First-principles data

RaSr2(O2)3 (P-1)
functional: derived from HSE06, and from the study of self-trapping (r2SCAN, with the carrier's self-interaction removed), with any spin-orbit correction
calculated band gap, with any spin-orbit shift, less the depth of the self-trapped hole's level: 1.97 eV